Computed values

r2SCAN predicts that the Mn-Au compound MnAu4 [Immm, No. 71] has an E_above_hull of 16 meV atom⁻¹, a cohesive energy (E_coh) of 3.57 eV/atom, a DOS(E_F) of 0.26 per eV per atom, a band-structure Sommerfeld coefficient γ_band of 3.05 mJ/(mol K²), a volumetric mass density of 16.27 g/cc and a formation energy with SOC of -0.188 eV/atom. In experiments on MnAu4 (ordered tetragonal, I4/m), the density is 16.7 g/cm³.

r2SCAN predicts that NiAl with 4 of 10 Ni atoms replaced by Ag (remark: it fails the test of stability) has a ΔV/V on formation from the elements of -7.81 %, a heat of formation of -0.389 eV/atom and a ΔE vs. competing phases of 0.094 eV/atom.